At the HSE06 level, the P–vacancy complex (PGe–VGe) in alpha-quartz germania (space group P3121) (remark: P_Ge–v_Ge(-3) may not be converged; P_Ge–v_Ge can rearrange into a lower defect; shallow levels aren't counted) shows a lowest stable charge state of -3 e.